At the DFT (PBEsol) level, In$_2$GaAlO$_6$ (space group Cm, monoclinic) shows a volume of the conventional unit cell of 242.3 Å³ and a number of formula units Z of 2.
At the r2SCAN meta-GGA level, Mg$_2$GaGe (space group C2, monoclinic) shows a volume of the conventional unit cell (8 atoms) of 157.5 Å³ and a volume per atom of 19.69 Å³.
At the DFT (PBEsol) level, PbGeSTe (space group R3m, rhombohedral) shows a volume of the conventional unit cell (hexagonal axes) of 311.9 Å³ and a number of atoms in the cell of 12.
At the r2SCAN+rVV10 level, CsRbH2 (space group P4/mmm) shows a volume of the conventional unit cell (4 atoms) of 116.0 Å³.
According to PET-MAD-S 1.6 (machine-learned potential), YAgSe$_2$ (space group P$\bar{4}$2$_1$m, tetragonal) has a volume of the conventional unit cell (Z = 2) of 196.5 Å³ and a volume per atom of 24.56 Å³.
According to PET-OMat-S (machine-learned potential), Pb$_2$GeHgTe$_4$ (space group Cmmm, orthorhombic) has a volume of the conventional unit cell of 515.0 Å³ and a number of atoms in the cell of 16.
According to r2SCAN meta-GGA, Pt8CuGa2 (space group C2/m) has a volume of the conventional unit cell of 326.3 Å³, a number of formula units Z of 2 and a volume per atom of 14.83 Å³.
At the r2SCAN+D3(BJ) level, Ga$_2$SbBr (space group Cm, monoclinic) shows a volume of the conventional unit cell of 698.8 Å³ and a number of atoms in the cell of 24.